Within r2SCAN, Ho5Pt4 (Pnma) is found to have a N(E$_F$) of 0.64 per eV per atom.